Computed values

Crystal; Space group; Functional; Result; experiment
CdSe; Pmmn; r2SCAN+rVV10; "DOS effective mass m_d* of the conduction band 0.14 m_e; effective DOS N_c (T = 300 K) 1.3e+18 cm⁻³; splitting between the lowest and second-lowest conduction bands 1.64 eV; effective hole mass 0.59 m_e; m_dh* 0.90 m_e; N_v at 300 K 2.1e+19 cm⁻³"; CdSe (P63mc): hole mass = 0.6 m_e (density-of-states)
SnZnP₂O₇; P-1; r2SCAN; "DOS effective mass m_d* of the conduction band 5.4 m_e; effective DOS N_c (T = 300 K) 3.1e+20 cm⁻³; splitting between the lowest and second-lowest conduction bands 0.37 eV; effective hole mass 1.7 m_e; m_dh* 1.7 m_e; N_v at 300 K 5.7e+19 cm⁻³"; -
InLiCs₂Cl₆; R-3m; r2SCAN+rVV10; "DOS effective mass m_d* of the conduction band 1.2 m_e; effective DOS N_c (T = 300 K) 3.2e+19 cm⁻³; splitting between the lowest and second-lowest conduction bands 0.34 eV; effective hole mass 3.9 m_e; m_dh* 3.1 m_e; N_v at 300 K 1.4e+20 cm⁻³"; -
FeBaKO₃; Cmce; r2SCAN+U; "DOS effective mass m_d* of the conduction band 24 m_e; effective DOS N_c (T = 300 K) 3e+21 cm⁻³; energy distance to the next-lowest conduction band with the same spin orientation 0.00 eV; effective hole mass 14 m_e; m_dh* 13 m_e; N_v at 300 K 1.2e+21 cm⁻³"; -
Zr₃IBr₇; P3m1; r2SCAN+rVV10; "DOS effective mass m_d* of the conduction band 3.2 m_e; effective DOS N_c (T = 300 K) 1.4e+20 cm⁻³; energy distance to the next-lowest conduction band with the same spin orientation 0.00 eV; energy of the opposite-spin conduction band minimum above the CBM 0.39 eV; effective hole mass 17 m_e; m_dh* 7.3 m_e"; -
Ga₂MnO₄; Imma; r2SCAN+U; "DOS effective mass m_d* of the conduction band 0.27 m_e; effective DOS N_c (T = 300 K) 3.5e+18 cm⁻³; energy distance to the next-lowest conduction band with the same spin orientation 2.58 eV; effective hole mass 2.2 m_e; m_dh* 5.6 m_e; N_v at 300 K 3.3e+20 cm⁻³"; -
YVO₈Se₂; Aem2; r2SCAN; "DOS effective mass m_d* of the conduction band 8.2 m_e; effective DOS N_c (T = 300 K) 5.8e+20 cm⁻³; splitting between the lowest and second-lowest conduction bands 0.91 eV; effective hole mass 2.0 m_e; m_dh* 2.8 m_e; N_v at 300 K 1.2e+20 cm⁻³"; -
CaLiRbBr₄; P2₁/m; r2SCAN+rVV10; "DOS effective mass m_d* of the conduction band 0.40 m_e; effective DOS N_c (T = 300 K) 6.4e+18 cm⁻³; splitting between the lowest and second-lowest conduction bands 0.70 eV; effective hole mass 1.6 m_e; m_dh* 2.9 m_e; N_v at 300 K 1.2e+20 cm⁻³"; -